Calculated properties

r²SCAN+rVV10 run on UBr3F (C2/m, no. 12) finished: electron effective mass parallel to the layers = 11 m_0, n-type DOS effective mass = 7.3 m_0, effective conduction band density of states (300 K) = 4.9e+20 cm⁻³, energy separation to the next conduction band of the same spin = 0.00 eV, separation between Ec↑ and Ec↓ = 0.73 eV, hole effective mass = 13 m_0
r²SCAN+rVV10 run on BiMo2O10 (P21/m, no. 11) finished: electron effective mass parallel to the layers = 15 m_0, n-type DOS effective mass = 11 m_0, effective conduction band density of states (300 K) = 8.7e+20 cm⁻³, energy separation to the next conduction band of the same spin = 0.00 eV, separation between Ec↑ and Ec↓ = 0.43 eV, hole effective mass = 22 m_0